First-principles data

r2SCAN+rVV10 run on Y5Sb4S [I4/m] finished: bulk modulus = 70 GPa
r2SCAN meta-GGA run on Al4CuIrCa2 [Amm2] finished: bulk modulus = 64 GPa
PET-OMat-S (machine-learned potential) run on TaW2S4 [C2/m] finished: bulk modulus = 130 GPa
SCAN run on ScAlO3 perovskite [Pnma] finished: bulk modulus = 236 GPa; vs measured: bulk modulus 232 GPa (orthorhombic perovskite, 298 K)